DFT results

cubic YO [Fm$\bar{3}$m]; r2SCAN+rVV10; unit cell volume (8 atoms) 109.4 Å³